First-principles data

Within DFT (r2SCAN), Ag1 Ga1 Zn3 (Cmcm, No. 63) is found to have a formation enthalpy of 0.02 eV atom⁻¹.
Within DFT (r2SCAN), La3GaO6 (Cmc21) is found to have a Kurtz–Perry effective second-harmonic generation coefficient d_KP of 1.34 pm/V, a maximum SHG coefficient d for parallel pump and harmonic polarizations of 2.16 pm/V and a Miller coefficient of 0.049 pm/V.
Holes in C5H8LiNO4 (P1) was studied in HSE06 with spin–orbit coupling, where its maximum S²σ/τ at room temperature equals 11 ×10¹⁰ W/(m K² s), its maximum S²σ/τ at 600 K equals 9.8 ×10¹⁰ W/(m K² s) and its maximum S²σ/τ at 900 K equals 8.6 ×10¹⁰ W/(m K² s).
Within r2SCAN+rVV10, Ba4 Br6 O1 (P6_3mc, No. 186) is found to have a largest phonon frequency in the Brillouin zone of 347 cm^-1, a highest Γ-point LO phonon wavenumber of 347 cm^-1, an average phonon wavenumber of 109 cm^-1, a Debye temperature θ_D from the average phonon frequency of 209 K, a maximum phonon gap of 142 cm^-1 and a zero-point energy of 20.3 meV/atom.